DFT results

We ran r2SCAN meta-GGA on ScGeBO$_5$ (C2/c, #15) and found that its magnetic moment is 0.00 μB/formula unit.

We ran r2SCAN meta-GGA on Hf$_6$O$_2$N (P$\bar{3}$1m, #162) and found that its magnetic moment is 0.00 μB/formula unit.

When InBi$_{16}$AgLu$_{14}$O$_{48}$ (P1, #1) is calculated with r²SCANh, the magnetic moment is 0.00 μB/formula unit.

We ran TM on Cu$_5$Ru$_4$Co$_3$ (P3m1, #156) (remark: another spin order may be lower) and found that its magnetic moment is 5.67 μB/formula unit.

We ran WC on MnCo (Pm$\bar{3}$m, #221) and found that its magnetic moment is 4.01 μB/formula unit.

When CsIO$_3$ (R3m, #160) is calculated with DFT (PBE), the magnetic moment is 0.00 μB/formula unit.

When BaAg4Al6 (P-6m2) is calculated with r2SCAN meta-GGA, the magnetic moment is 0.00 μB/formula unit.

When Mg2MnHf3Ir6 (Immm) is calculated with DFT-LDA (remark: another spin order may be lower), the magnetic moment is 4.86 μB/formula unit.

When Pt$_5$Gd$_2$Si$_2$ (P4/mmm, #123) is calculated with PBEsol+SOC (remark: another spin order may be lower), the magnetic moment is 14.00 μB/formula unit.

We ran r2SCAN meta-GGA on MgSiO$_3$ (P$\bar{1}$, #2) and found that its magnetic moment is 0.00 μB/formula unit.

We ran r²SCAN+rVV10 on InGeO$_3$ (P$\bar{3}$1m, #162) and found that its magnetic moment is 0.00 μB/formula unit.

When GaMgLi$_2$ (F$\bar{4}$3m, #216) is calculated with r2SCAN meta-GGA, the magnetic moment is 0.00 μB/formula unit.

We ran DFT-LDA on CrAs (Pnma, #62) (remark: other calculations of this phase find no net moment) and found that its magnetic moment is 1.99 μB/formula unit.

When PdYGe$_2$ (Immm, #71) is calculated with r2SCAN meta-GGA, the magnetic moment is 0.00 μB/formula unit.

We ran PBE+U on NbCr$_3$RbO$_9$ (Pmn2$_1$, #31) (remark: another spin order may be lower) and found that its magnetic moment is 6.01 μB/formula unit.

When BiMnSbO$_6$ (P312, #149) is calculated with r²SCAN+SOC (remark: other calculations of this phase find no net moment), the magnetic moment is 4.99 μB/formula unit.